Computed values

CaMnO24Sr7Ti7 [R3m, no. 160] by r²SCAN+U -> electron density of states mass 4.7 m_e, effective density of conduction states at 300 K 2.5e+20 per cm³, distance to the next conduction band of its spin 0.00 eV, hole mass 1.9 m_e, hole density of states mass 5.3 m_e, effective density of valence states at 300 K 3.1e+20 per cm³